{"formula": "tetragonal NiZn8 intermetallic", "sg": "I4/mmm", "xc": "PET-OMat-S (machine-learned potential)", "elastic constant C44 [GPa]": 22.69, "Poisson's ratio (Hill average)": 0.401, "longitudinal speed of sound in a polycrystal [km/s]": 3.772, "transverse speed of sound in a polycrystal [km/s]": 1.534, "elastic Debye temperature [K]": 214.1}
{"formula": "cubic perovskite AgTaO3", "xc": "DFT-LDA", "elastic constant C44 [GPa]": 54.93, "Poisson's ratio (Hill average)": 0.327, "longitudinal speed of sound in a polycrystal [km/s]": 6.261, "transverse speed of sound in a polycrystal [km/s]": 3.173, "elastic Debye temperature [K]": 461.0}
{"formula": "tetragonal Pb2SiO4", "sg": "I4/mmm", "xc": "MACE-MPA-0 (machine-learned potential)", "remark": "doubtful: the cell is unstable against strain in DFT", "elastic constant C44 [GPa]": 6.81, "Poisson's ratio (Hill average)": 0.352}
{"formula": "rhombohedral Ag3Pd3Sn2 intermetallic", "sg": "R3m", "xc": "PET-MAD-S 1.6 (machine-learned potential)", "elastic constant C44 [GPa]": 20.80, "Poisson's ratio (Hill average)": 0.413, "longitudinal speed of sound in a polycrystal [km/s]": 3.652, "transverse speed of sound in a polycrystal [km/s]": 1.407, "elastic Debye temperature [K]": 183.7}
{"formula": "cubic HfPdAgAl intermetallic", "sg": "F-43m", "xc": "DFT-LDA", "elastic constant C44 [GPa]": 54.01, "Poisson's ratio (Hill average)": 0.422}
{"formula": "rhombohedral Cd7S3Te4", "sg": "R3m", "xc": "SevenNet-0 (machine-learned potential)", "elastic constant C44 [GPa]": 9.45, "Poisson's ratio (Hill average)": 0.369, "longitudinal speed of sound in a polycrystal [km/s]": 3.194, "transverse speed of sound in a polycrystal [km/s]": 1.455, "elastic Debye temperature [K]": 154.1}
{"formula": "tetragonal barium cadmium gallium germanide (BaCdGaGe2)", "sg": "I-4m2", "xc": "PET-MAD-S 1.6 (machine-learned potential)", "remark": "doubtful: it relaxed to a cell whose proportions differ from the given one's by over 8%", "elastic constant C44 [GPa]": 18.80, "Poisson's ratio (Hill average)": 0.365, "longitudinal speed of sound in a polycrystal [km/s]": 3.273, "transverse speed of sound in a polycrystal [km/s]": 1.507, "elastic Debye temperature [K]": 174.4}
{"formula": "tetragonal MgVIr4Ga2 intermetallic", "sg": "P4/mmm", "xc": "MACE-MPA-0 (machine-learned potential)", "elastic constant C44 [GPa]": 118.9, "Poisson's ratio (Hill average)": 0.385, "longitudinal speed of sound in a polycrystal [km/s]": 4.529, "transverse speed of sound in a polycrystal [km/s]": 1.960, "elastic Debye temperature [K]": 272.2}
{"formula": "tetragonal scandium copper oxide (Sc2CuO4)", "sg": "I4/mmm", "xc": "MACE-MPA-0 (machine-learned potential)", "elastic constant C44 [GPa]": 2.32, "Poisson's ratio (Hill average)": 0.367}
{"formula": "hexagonal RuCo7 intermetallic", "sg": "P-6m2", "xc": "SevenNet-l3i5 (machine-learned potential)", "elastic constant C44 [GPa]": 81.43, "Poisson's ratio (Hill average)": 0.299, "longitudinal speed of sound in a polycrystal [km/s]": 5.528, "transverse speed of sound in a polycrystal [km/s]": 2.960, "elastic Debye temperature [K]": 440.3}
{"formula": "HgZn3S2Se2", "sg": "R3m", "xc": "Stillinger-Weber (force field)", "elastic constant C44 [GPa]": 26.09, "Poisson's ratio (Hill average)": 0.339, "longitudinal speed of sound in a polycrystal [km/s]": 4.378, "transverse speed of sound in a polycrystal [km/s]": 2.159, "elastic Debye temperature [K]": 255.9}
{"formula": "MgBePH", "sg": "P3m1", "xc": "MACE-MPA-0 (machine-learned potential)", "elastic constant C44 [GPa]": 20.77, "Poisson's ratio (Hill average)": 0.289, "longitudinal speed of sound in a polycrystal [km/s]": 6.741, "transverse speed of sound in a polycrystal [km/s]": 3.674, "elastic Debye temperature [K]": 529.8}